DFT results

r2SCAN+rVV10 gives rhombohedral GeP$_2$Se$_6$ in R3 a principal EFG component V$_{zz}$ at the Ge site of -0.27 ×10²¹ V/m², an asymmetry parameter η of the Ge EFG tensor of 0.00, a modulus of the germanium nuclear quadrupole coupling e²Qq/h of 1.26 MHz and a highest nuclear quadrupole resonance frequency of germanium of 0.210 MHz.
r²SCAN predicts that Ti2C in R-3m has a principal EFG component V$_{zz}$ at the Ti site of 0.94 ×10²¹ V/m², an asymmetry parameter η of the Ti EFG tensor of 0.00, a modulus of the titanium nuclear quadrupole coupling e²Qq/h of 5.59 MHz, a highest nuclear quadrupole resonance frequency of titanium of 1.20 MHz, a principal EFG component V$_{zz}$ at the C site of 0.69 ×10²¹ V/m² and an asymmetry parameter η of the C EFG tensor of 0.00.
r²SCAN predicts that triclinic KSbIF$_3$ in P$\bar{1}$ has a principal EFG component V$_{zz}$ at the K site of -1.11 ×10²¹ V/m², an asymmetry parameter η of the K EFG tensor of 0.70, a modulus of the potassium nuclear quadrupole coupling e²Qq/h of 1.62 MHz, a highest nuclear quadrupole resonance frequency of potassium of 0.873 MHz, a principal EFG component V$_{zz}$ at the Sb site of -28.5 ×10²¹ V/m² and an asymmetry parameter η of the Sb EFG tensor of 0.35.
r2SCAN+U gives monoclinic Li$_3$CuFe$_2$O$_6$ in C2/m a principal EFG component V$_{zz}$ at the Cu site of -1.77 ×10²¹ V/m², an asymmetry parameter η of the Cu EFG tensor of 0.26, a modulus of the copper nuclear quadrupole coupling e²Qq/h of 9.42 MHz, a highest nuclear quadrupole resonance frequency of copper of 4.77 MHz, a principal EFG component V$_{zz}$ at the Fe site of 1.37 ×10²¹ V/m² and an asymmetry parameter η of the Fe EFG tensor of 0.11.
r2SCAN+U gives tetragonal Ba$_2$FeO$_3$F in P4/nmm a principal EFG component V$_{zz}$ at the Fe site of 3.33 ×10²¹ V/m², an asymmetry parameter η of the Fe EFG tensor of 0.00, a principal EFG component V$_{zz}$ at the F site of -0.51 ×10²¹ V/m² and an asymmetry parameter η of the F EFG tensor of 0.00.
r²SCAN predicts that monoclinic K$_2$LiVO$_4$ in C2/m has a principal EFG component V$_{zz}$ at the Li site of 0.165 ×10²¹ V/m², an asymmetry parameter η of the Li EFG tensor of 0.35, a modulus of the lithium nuclear quadrupole coupling e²Qq/h of 0.159 MHz, a highest nuclear quadrupole resonance frequency of lithium of 0.081 MHz, a principal EFG component V$_{zz}$ at the V site of -0.48 ×10²¹ V/m² and an asymmetry parameter η of the V EFG tensor of 0.88.
r²SCAN predicts that ilmenite-type CdTiO$_3$ has a principal EFG component V$_{zz}$ at the Cd site of 2.29 ×10²¹ V/m², an asymmetry parameter η of the Cd EFG tensor of 0.00, a principal EFG component V$_{zz}$ at the Ti site of 2.16 ×10²¹ V/m², an asymmetry parameter η of the Ti EFG tensor of 0.00, a modulus of the titanium nuclear quadrupole coupling e²Qq/h of 12.9 MHz and a highest nuclear quadrupole resonance frequency of titanium of 2.76 MHz.
r2SCAN+rVV10 predicts that trigonal NaTlCdCl$_6$ in P$\bar{3}$1c has a principal EFG component V$_{zz}$ at the Cd site of 0.79 ×10²¹ V/m², an asymmetry parameter η of the Cd EFG tensor of 0.00, a principal EFG component V$_{zz}$ at the Cl site of -11.8 ×10²¹ V/m², an asymmetry parameter η of the Cl EFG tensor of 0.85, a modulus of the chlorine nuclear quadrupole coupling e²Qq/h of 23.4 MHz and a highest nuclear quadrupole resonance frequency of chlorine of 13.0 MHz.
r²SCAN predicts that kagome LuV$_6$Sn$_6$ has a principal EFG component V$_{zz}$ at the Lu site of -4.69 ×10²¹ V/m², an asymmetry parameter η of the Lu EFG tensor of 0.00, a modulus of the lutetium nuclear quadrupole coupling e²Qq/h of 396 MHz, a highest nuclear quadrupole resonance frequency of lutetium of 84.9 MHz, a principal EFG component V$_{zz}$ at the V site of -6.14 ×10²¹ V/m² and an asymmetry parameter η of the V EFG tensor of 0.93.
r2SCAN+rVV10 gives Br2 Cl4 Cs2 Th1 in C2/m, #12 a principal EFG component V$_{zz}$ at the Cs site of -1.58 ×10²¹ V/m², an asymmetry parameter η of the Cs EFG tensor of 0.96, a modulus of the cesium nuclear quadrupole coupling e²Qq/h of 0.131 MHz, a highest nuclear quadrupole resonance frequency of cesium of 0.025 MHz, a principal EFG component V$_{zz}$ at the Th site of 14.4 ×10²¹ V/m² and an asymmetry parameter η of the Th EFG tensor of 0.77.
r²SCAN gives orthorhombic Ca$_2$NiRh$_2$ in Immm a principal EFG component V$_{zz}$ at the Ca site of -2.82 ×10²¹ V/m², an asymmetry parameter η of the Ca EFG tensor of 0.46, a modulus of the calcium nuclear quadrupole coupling e²Qq/h of 2.78 MHz, a highest nuclear quadrupole resonance frequency of calcium of 0.583 MHz, a principal EFG component V$_{zz}$ at the Ni site of -3.72 ×10²¹ V/m² and an asymmetry parameter η of the Ni EFG tensor of 0.66.
r²SCAN predicts that rhombohedral CoRh$_2$Pd in R3m has a principal EFG component V$_{zz}$ at the Co site of -1.72 ×10²¹ V/m², an asymmetry parameter η of the Co EFG tensor of 0.00, a modulus of the cobalt nuclear quadrupole coupling e²Qq/h of 17.5 MHz, a highest nuclear quadrupole resonance frequency of cobalt of 3.74 MHz, a principal EFG component V$_{zz}$ at the Pd site of 0.86 ×10²¹ V/m² and an asymmetry parameter η of the Pd EFG tensor of 0.00.